First-principles data

## MgZnO₂ in P3m1, #156
ensemble Monte Carlo (on r2SCAN's valleys corrected by HSE06) results
peak drift velocity v_p of electrons: 2.68 10⁷ cm/s
applied field needed to bring electrons to 90% of their highest drift velocity: 340 kV/cm
MC-simulated electron mobility μ_n along the applied field: 380 cm2/V·s
average electron energy at 300 kV/cm: 0.221 eV
mean electron velocity over the first 50 nm of travel (E = 300 kV/cm): 2.04 10⁷ cm/s
electron drift velocity under an applied field of 300 kV/cm: 2.20 10⁷ cm/s